Compound	Space group	Case	Theory	Remark	Total magnetization of the cell [Bohr magnetons]	Highest spin magnetic moment among all atomic sites [Bohr magnetons]
gamma-indium monoselenide	No. 160	W at the In position (W_In) (site 2 of 2), 1 in 14	DFT-LDA	doubtful: the moment doesn't fit the electron count, so bands are partly filled on this k-mesh	1.25	0.702
ZnCdI4	No. 115	Cu at the Zn position (Cu_Zn), 1 in 4	rVV10	doubtful	0.331	0.101
TiMgLi2O4	No. 119	neutral Li interstitial (Li_i), 40-atom cell	B3LYP	doubtful	0.500	0.300
SnCdRb2	No. 63	neutral Rb interstitial (Rb_i), 32-atom cell	EV93	doubtful: the moment doesn't fit the electron count, so bands are partly filled on this k-mesh	0.754	0.011